DFT results

Crystal, Symmetry, Case, Theory, Remark, Result
K₂AgFeCl₆, No. 14, -, r2SCAN+U+rVV10, -, E_form -1.5 eV atom⁻¹
Mg₁₂In₃Al, No. 123, -, DFT-r2SCAN, -, CIELAB lightness 93; a* value 1; color parameter b* -1; chroma (C*_ab) 2
C₁₂H₁₇PS₃, No. 4, -, r2SCAN+rVV10, -, energy above hull (E_hull) 104 meV/atom; cohesive energy (E_coh) 4.48 eV atom⁻¹; volumetric mass density 1.44 g/cc
Hf₂CN₄, No. 164, "(11-20) surface plane, 5.3 Å thick film", HISS+SOC, -, calculated E_gap 3.0 eV
La₂CoSi, No. 160, -, PET-OMat-S (machine-learned potential), -, lowest zone-center optical phonon frequency (negative if imaginary) 61.24 cm^-1
MgHgSeS, No. 160, -, r2SCAN+rVV10, -, calculated E_gap 0.8 eV
RuAl(110) on TiO2(110) (brookite structure), -, -, r2SCAN+rVV10 with HSE06 band edges, -, E_c − E_F at the interface 0.50 eV
In₂Ga₃As₂Sb₃, No. 160, (0001) plane strained biaxially by +0.8%, DFT-PBEsol, -, elastic strain energy 1.134 meV/atom; mean biaxial stress (tension positive) 0.851 GPa
Hf₅ZnSb₃, No. 193, -, PBEsol+SOC, -, plasma frequency 2.2 eV; rms Fermi velocity 0.30 ×10⁶ m/s; electron–phonon coupling-weighted log-average phonon energy ħω_log 12 meV; λ-weighted rms phonon frequency √⟨ω²⟩ 14 meV; λ⟨ω²⟩ 55 meV²; λ-weighted median phonon energy 12 meV
YBiSe₃, No. 11, -, r2SCAN+SOC, "The undoped crystal's own electrons and holes change the coefficient by 10 μV/K or more up to 10¹⁸ per cm³ at 900 K, and the second set's often at heavier doping and lower temperature too. Those values hang on the gap, and on giving electrons and holes the same relaxation time. r2SCAN usually makes a gap too narrow. HSE06 gives these bands a gap of 1.04 eV", intrinsic electrical conductivity divided by the relaxation time at 600 K 0.0013 ×10¹⁸ per Ω m s; intrinsic electrical conductivity divided by the relaxation time at 900 K 0.034 ×10¹⁸ per Ω m s
Al₃N₂P, No. 156, -, TPSS, -, E_form -0.9 eV atom⁻¹
CaCd4Se4Te, Cm, -, r2SCAN+D3(BJ), doubtful: it includes the strain energy of another functional's geometry, ΔE_mix vs. I4/m Ca₅Se₄Te and I4/m Cd₅Se₄Te 5.988 meV/atom
Sr3Fe2GeO9, P-3m1, -, r2SCAN+U, -, "plasma energy ħω_p 1.82 eV; v_F,rms 2.67 ×10⁵ m/s; interconnect figure of merit ρλ 49.8 ×10⁻¹⁶ Ω m²; lowest Drude plasma frequency 1.73 eV; Drude plasma energy (maximum over directions) 1.86 eV; ρ × λ (best axis) 48.9 ×10⁻¹⁶ Ω m²"
MnPd14Ga, P4/mmm, -, DFT-r2SCAN, -, Pd–Ga nearest-neighbor distance 2.72 Å; smallest palladium–palladium separation d_min 2.72 Å; Mn–Pd nearest-neighbor distance 2.73 Å
LaAu₅, No. 216, -, DFT-PBEsol, -, E_form -0.5 eV atom⁻¹
Sr₃LaBi₄Cu₂O₁₂, No. 1, -, r2SCAN+U+rVV10, -, 6p orbital population per Bi atom (occupied states) 1.7; centroid of the occupied Bi 6p PDOS (E_F = 0) -5.24 eV; 3d orbital population per Cu atom (occupied states) 9.2; centroid of the occupied Cu 3d PDOS (E_F = 0) -4.84 eV; 2p orbital population per O atom (occupied states) 5.0; centroid of the occupied O 2p PDOS (E_F = 0) -4.35 eV